DFT results

| formula | symmetry | system | method | remark | result |
|---|---|---|---|---|---|
| Sn2Ge3 | Cm | Bi substituting for Sn (site 1 of 4), 1 in 12 | GGA-PBEsol | - | substitution energy 0.80 eV |
| TaW2MoCo2 | Fmm2 | - | GGA-PBEsol | - | lowest optical phonon at the zone centre (negative if imaginary) 68.37 cm⁻¹; electron-phonon coupling constant λ 0.592; electrons' mean free path at 300 K 2.189 nm |
| trigonal Ba7Al13 (10-10) | P-3m1 | outermost layer Ba3Al, subsurface 2 Al and, on the other side, outermost layer 2 Al, subsurface Ba2Al3, 2 Al and Ba2Al3 | r²SCAN | - | mean surface energy 0.68 J/m²; mean tensile surface stress averaged over directions 0.5 N/m |
| hexagonal WSe2 (tungsten diselenide) | P-6m2 | - | HSE06+D3 | - | electron effective mass 0.48 m_e |
| orthorhombic YNi5Zn7 | Imm2 | - | r²SCAN | - | interband ε2 (3 eV) 12; interband ε2 (5 eV) 5.7 |
| tetragonal FeIrPt6 (100) | I4/mmm | 7.7 Å film | HISS | doubtful | work function 5.31 eV |
| BaAl5 | P6/mmm | - | r²SCAN | - | spin polarisation of the current, negative for the minority spin 0.00 %; lowest plasma frequency of any direction 5.23 eV; highest plasma frequency of any direction 6.77 eV; resistivity times mean free path 13.1 10⁻¹⁶ Ω m²; resistivity times mean free path, along the best axis 10.6 10⁻¹⁶ Ω m²; resistivity times mean free path, along the worst axis 14.9 10⁻¹⁶ Ω m² |
| tetragonal Ba2Au4Ge3Bi | P-4m2 | - | r²SCAN | - | computed band gap 0.00 eV |
| calcium carbonate-IIIb | P-1 | - | r²SCAN | - | rms displacement at 298 K (Ca, a) 0.087 Å; rms displacement at 298 K (Ca, b) 0.085 Å; rms displacement at 298 K (Ca, c) 0.089 Å; rms displacement at 298 K (C, a) 0.083 Å; rms displacement at 298 K (C, b) 0.085 Å; rms displacement at 298 K (C, c) 0.086 Å |
| 1T-PdSe2 | P-3m1 | - | HSE | - | lowest optical phonon at the zone centre (negative if imaginary) 147.3 cm⁻¹ |
| TiV2Cr | Immm | - | RPA@r²SCAN | - | formation energy 0.02 eV/atom |
| monoclinic TaTeS | P21/m | - | r²SCAN+rVV10 | - | permittivity at 633 nm (ε1) 2.7; permittivity at 633 nm (ε2) 7.4 |
| orthorhombic CuAgIn2 | Imm2 | - | r²SCAN | - | width of hyperbolic range 0.00 eV; mean interband ε2 from 800 to 2500 nm 42 |
| Pt2Si(101)/Ba2ZnBi2(110) stack | - | - | r²SCAN+rVV10 | - | shortest distance across 2.74 Å; interface dipole 2.77 eV |
| NiGaO3 | - | slab model of the (001) surface, about 9 Å thick ({0001} on the underlying hexagonal axes), with Sc for the outermost Ga | SCAN+rVV10 | - | ionization potential 6.78 eV |
| CsRbNpO4 | I4mm | - | r²SCAN+U | - | mean Bader basin volume (Cs) 34.2 Å³; mean Bader basin volume (Rb) 26.5 Å³; mean Bader basin volume (Np) 14.0 Å³; mean Bader basin volume (O) 15.6 Å³ |